Compound; Space group; Theory; Remark; Result
W3MoMn8; P3m1; DFT-r2SCAN; -; "convex hull distance ΔE_hull 121 meV per atom; cohesive energy of the solid 4.49 eV per atom; DOS at EF 0.88 per eV per atom; unenhanced Sommerfeld coefficient γ 25.0 mJ/(mol K²); density 11.58 g/cm³; ΔEf with SOC 0.124 eV per atom"
V6RuIr5; Cmmm; DFT-r2SCAN; -; "convex hull distance ΔE_hull 64 meV per atom; cohesive energy of the solid 6.33 eV per atom; DOS at EF 0.97 per eV per atom; unenhanced Sommerfeld coefficient γ 27.4 mJ/(mol K²); density 13.8 g/cm³; ΔEf with SOC -0.498 eV per atom"
Er4Pt9Al24; P-1; DFT-r2SCAN; 4f levels left out; "convex hull distance ΔE_hull 0.0 meV per atom; DOS at EF 0.19 per eV per atom; unenhanced Sommerfeld coefficient γ 16.3 mJ/(mol K²); density 8.21 g/cm³; ΔEf with SOC -0.970 eV per atom"
Zr6AuSn2; P-62m; DFT-r2SCAN; -; "convex hull distance ΔE_hull 23 meV per atom; cohesive energy of the solid 5.41 eV per atom; DOS at EF 0.74 per eV per atom; unenhanced Sommerfeld coefficient γ 15.75 mJ/(mol K²); density 8.07 g/cm³; ΔEf with SOC -0.533 eV per atom"